r2SCAN+U predicts that RbPu2F8 (space group C2/m) has a unit cell volume of 344.7 Å³ and a number of atoms in the cell of 22.

r2SCAN+rVV10 predicts that BaYAuSe2S (space group #63) has a conventional cell volume of 607.2 Å³ and a number of formula units Z of 4.

DFT-r2SCAN predicts that reidite (ZrSiO4) (space group #88) has a unit-cell volume of 236.6 Å³ and a number of formula units Z of 4.

r2SCAN+D3(BJ) gives Hf2TiS6 (space group #12) a conventional cell volume (Z = 2) of 380.8 Å³.

r2SCAN+U gives CaFeF5 (space group P21/c) a unit-cell volume of 397.3 Å³, a number of formula units Z of 4 and a volume per atom of 14.19 Å³.

DFT-r2SCAN gives InGa2AlO6 (space group #2) a cell volume V of 221.4 Å³ and a number of formula units Z of 2.

DFT-r2SCAN gives D022 VAl3 a unit-cell volume (Z = 2) of 115.3 Å³.

DFT-HSE06 predicts that CaLaCuGa (space group #216) has a volume of the conventional unit cell of 402.2 Å³ and a number of atoms in the cell of 16.

DFT-r2SCAN gives MnBi (space group #123) a cell volume of 46.40 Å³ and a number of formula units Z of 1.

DFT-PBE gives Ge2CO6 (space group #21) a unit-cell volume (18 atoms) of 242.3 Å³.

HISS gives Al3BN2P2 (space group #115) a unit cell volume of 101.4 Å³ and a number of formula units Z of 1.

DFT-HSE06 predicts that NaAgPtF6 (space group P312) has a cell volume (Z = 1) of 142.4 Å³.

r2SCAN+rVV10 gives K3SbS4 (space group #217) a volume of the conventional unit cell of 447.8 Å³ and a number of formula units Z of 2.

MACE-MPA-0 (machine-learned potential) predicts that Hf6Ga2B (space group #123) has a unit cell volume (Z = 1) of 171.1 Å³.

r2SCAN-L predicts that LaLuP2 (space group #123) has a unit cell volume (4 atoms) of 98.03 Å³.

DFT-r2SCAN gives Co3Fe3O8 (space group C2/m) a volume of the conventional unit cell of 281.4 Å³ and a number of formula units Z of 2.

HISS gives GeSi3 (space group Cmme) a unit cell volume (16 atoms) of 346.1 Å³.

DFT-r2SCAN predicts that Ba2Pd3PtSb4 (space group #115) has a conventional cell volume (10 atoms) of 245.3 Å³.

vdW-DF2 gives TlGeSbBr6 (space group #149) (remark: doubtful: it relaxed to a cell whose proportions differ from the given one's by over 8%) a volume of the unit cell (Z = 1) of 336.1 Å³ and a volume per atom of 37.34 Å³.

r2SCAN+U gives MnCr2VO6 (space group P1) a volume of the unit cell (Z = 1) of 100.7 Å³ and a volume per atom of 10.07 Å³.

PET-OMat-S (machine-learned potential) gives TaIrO4 (space group #14) a unit cell volume (12 atoms) of 139.7 Å³.

DFT-PBEsol predicts that WHf2SiO8 (space group P3m1) has a volume of the unit cell of 305.6 Å³ and a number of formula units Z of 1.

r2SCAN+D4 predicts that CsAlF4 (space group P4/mmm) has a cell volume V (Z = 1) of 89.24 Å³.

DFT-r2SCAN gives LiNbO3-type ZnSnO3 a volume of the unit cell (hexagonal axes, 30 atoms) of 337.2 Å³ and a volume per atom of 11.24 Å³.

PBE+D3 predicts that LiN3 (space group C2/m) has a cell volume (8 atoms) of 86.48 Å³.

PET-OMAD-S (machine-learned potential) predicts that Ta5NbC6 (space group #12) has a cell volume (24 atoms) of 263.0 Å³.

MACE-MPA-0 (machine-learned potential) predicts that Ba2AuAlO4 (space group #123) has a conventional cell volume (Z = 1) of 130.0 Å³ and a volume per atom of 16.25 Å³.

AM05 predicts that Au5In (space group R32) has a volume of the conventional unit cell (hexagonal axes) of 321.7 Å³, a number of formula units Z of 3 and a volume per atom of 17.87 Å³.

r2SCAN+U gives SrCa3O4 (space group #12) a unit cell volume of 234.1 Å³ and a number of formula units Z of 2.

r2SCAN+rVV10 gives rocksalt BaTe a volume of the unit cell (8 atoms) of 346.5 Å³.

DFT-r2SCAN gives Ti4C3N (space group #166) a cell volume V (hexagonal axes) of 239.3 Å³ and a number of atoms in the cell of 24.

rev-vdW-DF2 gives TiMoSe2Te2 (space group #12) a volume of the conventional unit cell (Z = 4) of 565.8 Å³ and a volume per atom of 23.58 Å³.